Simulation summary

Within PBEsol, delafossite AgAlO2 [R-3m] (at 3 GPa) (remark: doubtful: the k-mesh, or the interpolation on it, may be too coarse) is found to have an αc at 300 K of 2.785 ppm/°C.